DFT results

Task: estimate the r²SCAN+rVV10 result for BaCaSnSb2 (space group Cmc21) (at 300 kelvin).
Answer: grain-interior phonon thermal conductivity parallel to a at 100 nm grain size 0.72 W m⁻¹ K⁻¹, lattice thermal conductivity along the b axis within a single 100 nm grain 0.46 W m⁻¹ K⁻¹ and lattice contribution to the thermal conductivity along c within one grain of size 100 nm 0.60 W m⁻¹ K⁻¹